| Formula | Space group | System | Functional | Remark | Result |
|---|---|---|---|---|---|
| Ba3SrIr2O9 | C2/c | - | r2SCAN meta-GGA | - | ⟨q_Bader⟩(Ba) 1.62 e; ⟨q_Bader⟩(Sr) 1.57 e; ⟨q_Bader⟩(Ir) 1.93 e; ⟨q_Bader⟩(O) -1.14 e |
| Mo5Ni2 | C2/m | - | PET-OMat-S (machine-learned potential) | - | volume per atom 14.5 Å^3/atom |
| Tutton salt Tl2Ni(SeO4)2·6H2O | - | - | r2SCAN+U | - | C46 0.8 GPa |
| Ca4AuInPb2 | R-3m | - | r2SCAN meta-GGA | - | number of 5d electrons per gold atom in filled states 9.9; EF-referenced center of mass of the occupied Au 5d partial DOS -4.52 eV; number of 5s electrons per indium atom in filled states 1.7; EF-referenced center of mass of the occupied In 5s partial DOS -5.31 eV; number of 5p electrons per indium atom in filled states 2.3; EF-referenced center of mass of the occupied In 5p partial DOS -2.21 eV |
| KCu2(SO4)2(OH)2 | C2/m | - | r2SCAN meta-GGA | - | relative change in magnetic moment per unit volumetric strain, (dM/M)/(dV/V) -0.03; B 36.5 GPa |
| Ti5W4Al | P4/mmm | - | PBEsol+DMFT | - | largest paramagnetic-state d-shell local moment at long times 0.158 μB; largest unscreened (instantaneous) d-shell local moment 1.618 μB; QP mass enhancement 1.075 |
| MgCoGa | Imma | (110) slab | r2SCAN meta-GGA | - | work function 3.96 eV |
| Sc3MnAl3Si2 | P-62m | (10-10) slab, 5.7 Å film | HSE06 hybrid DFT | not the ground state | calculated band gap 0.00 eV |
| Sr2PdZn2 | C2/m | - | r2SCAN meta-GGA | - | imaginary part of the interband dielectric function at 0.5 eV 70; imaginary part of the interband dielectric function at 0.75 eV 45; imaginary part of the interband dielectric function at 1 eV 35; imaginary part of the interband dielectric function at 1.25 eV 25; imaginary part of the interband dielectric function at 1.5 eV 16; imaginary part of the interband dielectric function at 2 eV 10 |
| RhAg3Zn4 | P4/mmm | - | HSE06 hybrid DFT | - | N(E) within ~0.4 eV of EF 0.208 states/eV per atom |
| ScCuSn | P6_3mc | - | r2SCAN meta-GGA | - | number of 3d electrons per scandium atom in filled states 1.9; EF-referenced center of mass of the occupied Sc 3d partial DOS -2.21 eV; number of 3d electrons per copper atom in filled states 9.7; EF-referenced center of mass of the occupied Cu 3d partial DOS -3.66 eV; number of 5s electrons per tin atom in filled states 1.4; EF-referenced center of mass of the occupied Sn 5s partial DOS -8.18 eV |
| Nb3SbTe3 | P6_3/m | - | r2SCAN meta-GGA | - | G 39 GPa; modulus of elasticity in tension 99 GPa |
| CsRbH2Cl4 | I422 | at 0.5 GPa | HSE06+BSE | - | binding energy Eb of the lowest-energy direct exciton 0.988 eV; lowest dipole-allowed exciton energy 5.731 eV; BSE refractive index at 589 nm 1.755 |
| Ca4NSbTe | Cmcm | - | DFT-LDA | - | calculated band gap 0.44 eV |
| VNbSiGe | Pmm2 | - | DFT-LDA | - | N(E) within ~0.2 eV of EF 0.555 states/eV per atom; mean magnitude of the group velocity on the Fermi surface 4.231 10⁵ m/s |
| C2H8Cl2MnN4O2 | Iba2 | - | r2SCAN+rVV10 | - | average on-site force constant of Mn 109 N/m; average on-site force constant of C 959 N/m; average on-site force constant of O 428 N/m; average on-site force constant of N 870 N/m; average on-site force constant of H 268 N/m; average on-site force constant of Cl 55 N/m |
| Ca2NiCoN2 | Pmmm | - | GGA-PBEsol | - | bulk elastic modulus 117 GPa |
| Pb3SeTe2 | Immm | - | HSE06 hybrid DFT | - | calculated min. direct gap 0.982 eV |
| NaSr3NbO6 | R-3c | - | r2SCAN meta-GGA | without LO-TO splitting | highest-frequency Γ mode without LO–TO splitting 703 cm-1 |
| In12Sn3Sb | P4/mmm | - | r2SCAN meta-GGA | - | number of 5s electrons per indium atom in filled states 1.3; EF-referenced center of mass of the occupied In 5s partial DOS -4.54 eV; number of 5p electrons per indium atom in filled states 1.7; EF-referenced center of mass of the occupied In 5p partial DOS -3.74 eV; number of 5s electrons per tin atom in filled states 1.6; EF-referenced center of mass of the occupied Sn 5s partial DOS -6.57 eV |
| GdLuCo2Si2 | Imma | - | r2SCAN meta-GGA | - | Poisson's ratio (Voigt–Reuss–Hill average) 0.213; vL (polycrystal) 4.885 km s⁻¹; aggregate shear-wave velocity VS 2.949 km s⁻¹; elastic Debye temperature θD 378.3 K |
| L12 VCo3 | - | - | MACE-MPA-0 (machine-learned potential) | - | ΔHf -0.17 eV atom⁻¹ |
| C4H6O4Zn | P21/c | - | r2SCAN+rVV10 | - | ⟨q_Bader⟩(Zn) 1.39 e; ⟨q_Bader⟩(H) 0.07 e; ⟨q_Bader⟩(C) 0.81 e; ⟨q_Bader⟩(O) -1.26 e |
| Co2NiCu | P2_1/m | +3% uniaxial strain along [100], other dimensions held | EAM (force field) | - | ΔE vs. the undeformed cell 7.920 meV atom⁻¹; tension-positive uniaxial stress 7.080 GPa |